{"formula": "CsEu(CO3)2", "sg": "C2/c", "xc": "r2SCAN meta-GGA", "electron occupation of the 5p subshell per cesium atom": 5.9, "cesium 5p band centre (filled states only, valence band top at zero) [eV]": -6.41, "electron occupation of the 5d subshell per europium atom": 1.1, "europium 5d band centre (filled states only, valence band top at zero) [eV]": -4.32, "electron occupation of the 4f subshell per europium atom": 6.2, "europium 4f band centre (filled states only, valence band top at zero) [eV]": -0.98}
{"formula": "CeEuCuTeSe2", "sg": "#63", "xc": "r2SCAN+rVV10", "computed band gap [eV]": 0.15}